{"formula": "CuP3Pd4Sr2", "sg": "P-4m2, No. 115", "xc": "DFT-r2SCAN", "shear modulus [GPa]": 32.8, "Young's modulus [GPa]": 89.3, "Poisson ratio": 0.36, "density [g/cm³]": 7.00, "hydrostatic bulk modulus [GPa]": 107, "universal anisotropy index": 0.45}
{"formula": "Mn3Pd7", "sg": "C2/m", "xc": "DFT-r2SCAN", "energy of the cheapest swap of two unlike atoms [eV]": 0.31}
{"formula": "CuScSi", "sg": "Pnma, No. 62", "case": "electrons as charge carriers", "xc": "HSE06 with spin–orbit coupling", "highest power factor over relaxation time (300 K) [×10¹⁰ W/(m K² s)]": 1.1, "highest power factor over relaxation time (600 K) [×10¹⁰ W/(m K² s)]": 3.4, "highest power factor over relaxation time (900 K) [×10¹⁰ W/(m K² s)]": 4.7}
{"formula": "Mg2VN3", "sg": "Cmc21", "case": "Si on V's site, in the growth that favours it most", "xc": "r2SCAN with HSE06 band edges", "remark": "further charges may be stable", "formation energy with Fermi level at valence band top (charge 0) [eV]": 1.65, "formation energy with Fermi level at valence band top (charge -1) [eV]": 2.52}